| formula | space group | functional | remark | result | experiment |
|---|---|---|---|---|---|
| Np3O12TeTl2 | P-1, No. 2 | r²SCAN+U | - | energy above the ground-state hull 48 meV/atom; crystallographic density D_x 6.98 g/cm³ | - |
| wurtzite MgO | - | r²SCAN | - | energy above the ground-state hull 114 meV/atom; E_coh per atom 5.13 eV/atom; crystallographic density D_x 2.84 g/cm³ | MgO (Fm-3m): cohesive energy 1000 kJ/mol (enthalpy of atomization); MgO (periclase, Fm-3m): density 3.6 g/cm³ (298 K) |
| C10H10Cl6N2Os | Ibam, No. 72 | r²SCAN+rVV10 | - | energy above the ground-state hull 161 meV/atom; E_coh per atom 4.64 eV/atom; crystallographic density D_x 2.62 g/cm³; formation energy per atom including spin-orbit coupling -0.285 eV/atom | - |
| BiGdO2S | P3m1, No. 156 | r²SCAN | - | energy above the ground-state hull 32 meV/atom; E_coh per atom 5.19 eV/atom; crystallographic density D_x 8.02 g/cm³; formation energy per atom including spin-orbit coupling -2.108 eV/atom | - |
| KBePO4 | Pna21 | r²SCAN | - | energy above the ground-state hull 0.0 meV/atom; E_coh per atom 5.47 eV/atom; crystallographic density D_x 2.72 g/cm³ | - |
| Mg3NP | P2_1/m, No. 11 | r²SCAN | - | energy above the ground-state hull 77 meV/atom; E_coh per atom 3.48 eV/atom; crystallographic density D_x 2.20 g/cm³ | - |
| CoO8Tc2 | P-3m1, No. 164 | r²SCAN+U+rVV10 | - | energy above the ground-state hull 0.0 meV/atom; crystallographic density D_x 3.84 g/cm³ | - |
| Sr(AsF3)(AsF6)2 | P212121 | r²SCAN | - | energy above the ground-state hull 0.0 meV/atom; E_coh per atom 3.88 eV/atom; crystallographic density D_x 3.18 g/cm³ | - |
| As2Cd2Mg | P-3m1, No. 164 | r²SCAN | - | energy above the ground-state hull 44 meV/atom; E_coh per atom 2.26 eV/atom; crystallographic density D_x 5.94 g/cm³ | - |
| Pd2Se3 | Cmcm, No. 63 | r²SCAN+rVV10 | - | energy above the ground-state hull 27 meV/atom; E_coh per atom 3.72 eV/atom; crystallographic density D_x 6.57 g/cm³ | - |
| AsB2Ba2F18H3 | P6_3/mmc, No. 194 | r²SCAN | - | energy above the ground-state hull 0.0 meV/atom; E_coh per atom 4.54 eV/atom; crystallographic density D_x 3.29 g/cm³ | - |
| GdErCl6 | C2 | r²SCAN+rVV10 | 4f levels left out | energy above the ground-state hull 39 meV/atom; crystallographic density D_x 3.73 g/cm³; net magnetisation (Er-4f moments not included) 7 μB per formula unit | - |
| AsTeAt | P3m1 | r²SCAN+rVV10 | - | energy above the ground-state hull 9 meV/atom; crystallographic density D_x 6.93 g/cm³; formation energy per atom including spin-orbit coupling -0.038 eV/atom | - |
| AtBa2BrF2 | P4mm, No. 99 | r²SCAN+rVV10 | - | energy above the ground-state hull 14 meV/atom; crystallographic density D_x 5.93 g/cm³; formation energy per atom including spin-orbit coupling -3.231 eV/atom | - |
| Cs3F7Np | Cm, No. 8 | r²SCAN+U | - | energy above the ground-state hull 0.0 meV/atom; crystallographic density D_x 4.75 g/cm³ | - |
| laffittite (AgAsHgS3) | - | r²SCAN | - | energy above the ground-state hull 4 meV/atom; E_coh per atom 2.70 eV/atom; crystallographic density D_x 5.85 g/cm³; formation energy per atom including spin-orbit coupling -0.196 eV/atom | density 6.11 g/cm³ (laffittite) |
| Tl2ZrSi3O9 | P63/m | r²SCAN | - | energy above the ground-state hull 0.0 meV/atom; E_coh per atom 6.07 eV/atom; crystallographic density D_x 5.53 g/cm³; formation energy per atom including spin-orbit coupling -2.749 eV/atom | - |
| CsK4ReO6 | C2/m | r²SCAN | - | energy above the ground-state hull 15 meV/atom; E_coh per atom 4.20 eV/atom; crystallographic density D_x 4.46 g/cm³; formation energy per atom including spin-orbit coupling -1.808 eV/atom | - |
| Mg3Rb2S4 | Ibam, No. 72 | r²SCAN+rVV10 | - | energy above the ground-state hull 0.0 meV/atom; E_coh per atom 3.76 eV/atom; crystallographic density D_x 2.66 g/cm³ | - |
| Fr3H5Pt | P4/mbm, No. 127 | r²SCAN+rVV10 | - | energy above the ground-state hull 0.0 meV/atom; crystallographic density D_x 6.89 g/cm³; formation energy per atom including spin-orbit coupling -0.396 eV/atom | - |
| C4CoCsO4 | I-4, No. 82 | r²SCAN | - | energy above the ground-state hull 239 meV/atom; E_coh per atom 5.63 eV/atom; crystallographic density D_x 2.72 g/cm³ | - |
| Li2H4TeO6 | C2/c | r²SCAN+rVV10 | - | energy above the ground-state hull 0.0 meV/atom; E_coh per atom 3.91 eV/atom; crystallographic density D_x 3.75 g/cm³; formation energy per atom including spin-orbit coupling -1.430 eV/atom | - |
| AlIrNiZr | F-43m, No. 216 | r²SCAN | - | energy above the ground-state hull 21 meV/atom; E_coh per atom 6.08 eV/atom; crystallographic density D_x 10.13 g/cm³; formation energy per atom including spin-orbit coupling -0.806 eV/atom | - |
| La3AtO7 | Cmcm | r²SCAN | - | energy above the ground-state hull 0.0 meV/atom; crystallographic density D_x 6.83 g/cm³; formation energy per atom including spin-orbit coupling -2.679 eV/atom | - |